According to r²SCAN, amorphous 70.1SiO2-29.9Al2O3 (mol%) (remark: a learned potential made the glass) has a low-frequency dielectric constant of 5.618.
According to HSE06 with spin–orbit coupling, valence-band holes in V3AgO8 (#11) (remark: The holes are so heavy that they may hop rather than move in bands, which the calculation assumes) has a S (900 K, doping 1e+18 cm⁻³) of 828 μV/K, a S (900 K, doping 1e+19 cm⁻³) of 629 μV/K, a S (900 K, doping 1e+20 cm⁻³) of 430 μV/K and a S (900 K, doping 1e+21 cm⁻³) of 230 μV/K.
At the r2SCAN+rVV10 level, HgNO3I (#62) shows a bulk modulus of 16 GPa.
At the r²SCAN level, Co10ZrLa (#47) shows a mean net atomic charge of La from Bader analysis of 1.40 e, a mean net atomic charge of Zr from Bader analysis of 1.65 e and a mean net atomic charge of Co from Bader analysis of -0.30 e.
According to r2SCAN+U+rVV10 shifted to the HSE06 gap, Fe2MnI8 (#12) has a refractive index extrapolated to infinite wavelength of 2.28, a high-frequency relative permittivity of 5.21, a real part of the complex refractive index at 589 nm of 2.85, a birefringence Δn at long wavelengths of 0.177, a birefringence (λ = 589 nm) of 0.469 and a photon energy at which the direct absorption coefficient reaches 1 μm⁻¹ of 2.09 eV.
At the PBE0 level, Hf_La-v_O in hexagonal La2O3 shows a complex binding energy ((Hf_La–v_O)••• formed from Hf_La• + v_O••, positive means attraction) of 0.62 eV, a complex binding energy ((Hf_La–v_O)•• formed from Hf_La• + v_O•, positive means attraction) of 0.23 eV and a complex binding energy ((Hf_La–v_O)• formed from Hf_La• + v_O×, positive means attraction) of 0.18 eV.
According to r²SCAN, ZnCuCoTi (#216) has a ΘD (elastic) of 428.2 K.
At the r2SCAN+DMFT at 600 K with a fixed double counting, paramagnetic level, AlFe7N2 (#225) (double counting: fixed, bands: r2scan, kelvin: 600) shows a PM-state E_gap (DMFT) of 0.0 eV, a largest dynamically screened local magnetic moment along a single axis in the paramagnetic phase (DMFT) of 2.61 Bohr magnetons and a highest DMFT-calculated instantaneous local moment along the quantization axis of 2.84 Bohr magnetons.
According to r2SCAN+rVV10, MgSiO2(TeO3) (C2/c) has a net spin moment of 0.00 μB per atom.
According to OFR2, the neutral v_C defect (site 2 of 2) in Y8C4Bi (#12) (26-atom cell, from the pure elements) (remark: doubtful: it includes the strain energy of another functional's geometry) has an E_f of 1.60 eV.
At the r2SCAN+rVV10 level, C12H6N4 (P-1) shows a ΔE(VB1–VB2) of 0.08 eV.
According to r²SCAN, Ca2Cu3O5 (Cmmm) has a r.m.s. amplitude of vibration of calcium parallel to the a axis at 298 K of 0.081 angstrom, a √⟨u_b²⟩ of Ca at 298 K of 0.082 angstrom, an rms thermal displacement of Ca atoms parallel to c at 298 K of 0.082 angstrom, a r.m.s. amplitude of vibration of copper parallel to the a axis at 298 K of 0.059 angstrom, a √⟨u_b²⟩ of Cu at 298 K of 0.060 angstrom and an rms thermal displacement of Cu atoms parallel to c at 298 K of 0.102 angstrom.
According to r2SCAN with spin–orbit coupling, MnCoIr6 (P4/mmm) has a local orbital moment on Mn for spin quantisation along the c axis of 0.092 Bohr magnetons and a μ_orb of Mn (spins ∥ a) of 0.078 Bohr magnetons.
At the r2SCAN with spin–orbit coupling level, BrF (#19) shows a band gap Eg including spin-orbit coupling (r2SCAN) of 2.33 eV.
At the r2SCAN+rVV10 level, BiLaS (#129) shows a bulk modulus of 69 GPa.
At the r2SCAN+rVV10 level, monolayer TiS3 on RhTe2 shows an unrelaxed work of separation W_sep of 0.354 J m-2, an interfacial spacing of 3.24 angstrom, a contact work function of 5.17 eV and a ΔE_vac on adding the sheet of 0.0330 eV.
According to r2SCAN+rVV10, a-C67H33 (ρ = 2.654 g/cm³) (remark: a learned potential made the glass; the glass is under strong stress; this method failed its lab check; its conductivities tend to be low) has a κAF(100 K) of 0.425 W/m-K, a κAF(150 K) of 0.792 W/m-K, a κAF(200 K) of 1.16 W/m-K, a κAF(250 K) of 1.49 W/m-K, a κAF(400 K) of 2.23 W/m-K and a κAF(500 K) of 2.54 W/m-K.
At the HSE06 with spin–orbit coupling level, holes in 1T-PtS2 (P-3m1) shows a (S²σ/τ)_max at T = 300 K of 16 ×10¹⁰ W/(m K² s), a (S²σ/τ)_max at T = 600 K of 38 ×10¹⁰ W/(m K² s) and a (S²σ/τ)_max at T = 900 K of 66 ×10¹⁰ W/(m K² s).
At the HSE level, K3YF6 (P21/c) shows an E_form of -3.46 eV per atom.
According to r2SCAN with spin–orbit coupling, Ag2HgGeSe3S (Cm) (remark: The undoped crystal's own electrons and holes change the coefficient by 10 μV/K or more up to 10¹⁹ per cm³ at 600 K and up to 10²⁰ at 900 K, and the second set's often at heavier doping and lower temperature too. Those values, of which some even have their sign reversed, hang on the gap, and on giving electrons and holes the same relaxation time. r2SCAN usually makes a gap too narrow. HSE06 gives these bands a gap of 0.82 eV) has an intrinsic Seebeck coefficient along the direction of highest electrical conductivity at 300 K of -238 μV/K, an intrinsic Seebeck coefficient along the direction of highest electrical conductivity at 600 K of -156 μV/K, an intrinsic Seebeck coefficient along the direction of highest electrical conductivity at 900 K of -120 μV/K, an undoped Seebeck coefficient along the second-best conducting direction at 300 K of -428 μV/K, an undoped Seebeck coefficient along the second-best conducting direction at 600 K of -215 μV/K and an undoped Seebeck coefficient along the second-best conducting direction at 900 K of -142 μV/K.
According to r2SCAN+U, NaPuH2F6 (#14) has a mean atoms-in-molecules (AIM) basin volume for Na of 8.2 Å3, a mean atoms-in-molecules (AIM) basin volume for Pu of 18.2 Å3, a mean atoms-in-molecules (AIM) basin volume for H of 0.9 Å3 and a mean atoms-in-molecules (AIM) basin volume for F of 16.0 Å3.
According to r2SCAN with spin–orbit coupling, ordered Mg0.5Cd0.5Te (#160) has a σaa/τ at zero doping and T = 900 K of 0.00018 ×10¹⁸ per Ω m s and an intrinsic electrical conductivity in the c direction divided by the relaxation time at 900 K of 0.00012 ×10¹⁸ per Ω m s.
According to r²SCAN, Ga2BaO3S (#44) (at 300 K) has a κph of 1.7 W/m-K, an isotopically pure lattice thermal conductivity of 1.7 W/m-K, a lattice thermal conductivity at a grain size of 100 nm of 1.4 W/m-K, a thermal diffusivity of the lattice of 0.88 mm²/s, a heat capacity at constant volume (Cv) of 1.94 MJ/(m³ K) and an anharmonic phonon linewidth as a percentage of phonon frequency (weighted by heat capacity) of 4.2.
According to r²SCAN, GaIn2Au2 (#11) has an E_form of -0.20 eV per atom.